| Crystal | Symmetry | Method | Unit cell volume [Å³] | Number of formula units Z |
|---|---|---|---|---|
| hexagonal Br1 I1 | P6₃/mmc, No. 194 | r²SCAN+D3(BJ) | 194.2 | 2 |